First-principles data

Crystal & Symmetry & experimental value & Theory & Remark & Result \\
\hline
Fe$_{2}$WAl & Fm-3m, #225 & - & PBEsol & - & ρ 10.95 g/cm^3; decomposition energy ΔE$_{d}$ (compound minus competing phases) -2 meV atom⁻¹; DOS at E$_{F}$ 0.46 per eV per atom \\
a-In$_{2}$O$_{3}$-SnO$_{2}$-GeO$_{2}$ (38.5 mol% SnO$_{2}$ and 7.7 mol% GeO$_{2}$, balance In$_{2}$O$_{3}$) & - & - & r2SCAN+rVV10 & a learned potential made the glass & mass density 6.64 g/cm^3 \\
SrCoO$_{3}$ & C2/m, #12 & SrCoO3 (perovskite, Pm-3m): density 5.605 g/cm³ (from unit-cell volume) & r2SCAN & - & ρ 5.64 g/cm^3; decomposition energy ΔE$_{d}$ (compound minus competing phases) 26 meV atom⁻¹; E$_{coh}$ 5.02 eV/atom \\
RuNbO$_{5}$ & P-1, #2 & - & r2SCAN+rVV10 & - & ρ 5.73 g/cm^3; decomposition energy ΔE$_{d}$ (compound minus competing phases) 49 meV atom⁻¹; E$_{coh}$ 5.91 eV/atom \\
Sc4TeSe & Cmcm & - & r2SCAN & - & ρ 5.062 g/cm^3; average nearest-neighbor distance ⟨d$_{NN}$⟩ 2.852 Å; unit-cell parameter a 5.657 Å; b-axis lattice constant 15.79 Å; unit-cell edge length c 5.677 Å; avg. distance from Te to its 9 NNs 2.934 Å \\
AlAsO$_{4}$ & Pbcn, #60 & AlAsO4 (trigonal, P3121): density 3.25 g/cm³ (298 K) & r2SCAN & - & ρ 5.30 g/cm^3; decomposition energy ΔE$_{d}$ (compound minus competing phases) 145 meV atom⁻¹; E$_{coh}$ 5.00 eV/atom \\
Fe$_{64}$B$_{23}$Y$_{13}$ metallic glass & - & - & r2SCAN & a learned potential made the glass & mass density 6.46 g/cm^3 \\
Zr$_{63}$Ti$_{32}$Ni$_{5}$ metallic glass & - & - & r2SCAN & a learned potential made the glass & mass density 6.064 g/cm^3; CN_avg 12.096; mean bond length 3.074 Å; formation energy E$_{f}$ 0.090 eV/atom \\
a-Ta$_{2}$O$_{5}$-Al$_{2}$O$_{3}$ (30 mol% Al$_{2}$O$_{3}$, balance Ta$_{2}$O$_{5}$) & - & - & r2SCAN+rVV10 & a learned potential made the glass & mass density 6.549 g/cm^3; Young's modulus E 96.622 GPa; average cation CN 5.188; mean bond length 1.911 Å; formation energy E$_{f}$ -3.065 eV/atom \\
CaNd3O4Se2Br & Amm2 & - & r2SCAN+rVV10 & - & ρ 5.75 g/cm^3; decomposition energy ΔE$_{d}$ (compound minus competing phases) 30 meV atom⁻¹ \\
Sr$_{2}$ZnSbP & P-6m2, #187 & - & r2SCAN & - & ρ 4.56 g/cm^3; decomposition energy ΔE$_{d}$ (compound minus competing phases) 242 meV atom⁻¹; E$_{coh}$ 3.03 eV/atom; DOS at E$_{F}$ 0.48 per eV per atom \\
a-Ti$_{0.13}$Te$_{0.87}$O$_{2}$ & - & - & r2SCAN+rVV10 & a learned potential made the glass & mass density 5.42 g/cm^3 \\